First-principles data

Y₆Mg₂₃Au in Fm3̄m, no. 225 was studied in r2SCAN, where its average volume per atom equals 25 Å³/atom.
KMgPuBr₆ in P3̄1c, no. 163 was studied in r²SCAN+rVV10, where its hull distance equals 45 meV/atom, its atomization energy per atom equals 3.55 eV atom⁻¹, its theoretical density equals 4.26 g/cc and its heat of formation with spin-orbit effects included equals -1.835 eV atom⁻¹.
Zn3PtSn8 in Pm-3m was studied in r2SCAN (remark: doubtful), where its density of states N(E) averaged over approximately E_F ± 0.4 eV equals 0.478 states/eV per atom.
Ba₂HTeO₆ in P1, no. 1 was studied in r2SCAN, where its minimum hydrogen–oxygen bond distance d_min equals 1.00 angstrom, its minimum tellurium–oxygen bond distance d_min equals 1.89 angstrom and its minimum barium–oxygen bond distance d_min equals 2.69 angstrom.
RuZn₃ in I4/mmm, no. 139 was studied in r2SCAN, where its average on-site harmonic force constant for ruthenium equals 157 N/m and its average on-site harmonic force constant for zinc equals 111 N/m.
Within r2SCAN, SrCu3Hf4O12 in Im-3 is found to have a m*_DOS (electrons) of 12 m0, a conduction band effective density of states N_c at 300 K of 1e+21 per cm³, an energy offset of the next same-spin conduction band of 0.00 eV, a hole effective mass of 3.6 m0, a DOS effective mass m*_DOS (holes) of 7.3 m0 and an effective density of states at the valence band edge at 300 K of 5e+20 per cm³.
CaRhIrO6 in P-31c was studied in r²SCAN shifted to the HSE06 gap, where its long-wavelength index of refraction equals 3.89, its electronic part of the relative permittivity (ε_el) equals 15.1, its refractive index at a wavelength of 589 nm equals 1.62, its Δn(λ → ∞) equals 2.327, its optical birefringence at 589 nm equals 0.658 and its E_onset (direct absorption, α = 1/μm) equals 0.88 eV.
BeCdSe2 in Cm (-2.25% biaxial strain in the (010) plane, other dimensions held) was studied in PBEsol (remark: without LO-TO splitting), where its top zone-centre optical mode equals 537 cm-1.
Within r2SCAN, Nb₂Sn₃Te₁₀ in C2/m, no. 12 (remark: doubtful: it includes the strain energy of another functional's geometry) is found to have a formation energy of -0.3 eV atom⁻¹.
CoInSn4 in C2/c was studied in r2SCAN, where its volume dependence of the magnetic moment, ∂ln m/∂ln V equals 1.87 and its inverse volume compressibility equals 43.9 GPa.
Sc₆SbP₂Se₃ in C2/m, no. 12 was studied in r2SCAN, where its orbital-resolved DOS at E_F for Sc 3d (eV⁻¹ per Sc atom) equals 0.64, its orbital-resolved DOS at E_F for Sb 5s (eV⁻¹ per Sb atom) equals 0.005, its orbital-resolved DOS at E_F for Sb 5p (eV⁻¹ per Sb atom) equals 0.10, its orbital-resolved DOS at E_F for P 3p (eV⁻¹ per P atom) equals 0.036 and its orbital-resolved DOS at E_F for Se 4p (eV⁻¹ per Se atom) equals 0.059.
The (111) surface of phosphorus heptabromide (PBr₇) in Pnma, no. 62 (terminated by Br over Br and 2 Br) was studied in r²SCAN+rVV10, where its calculated forbidden gap width at the crystal surface equals 1.44 eV.